First-principles data

r2SCAN run on beta-Ga2O3 [C2/m, no. 12], defect pair of a Si-on-Ga substitution and a Ca-on-Ga substitution (SiGa–CaGa) finished: E(d = 4.47 Å) − E(nearest pair) for q = 0 (lowest found) = 0.31 eV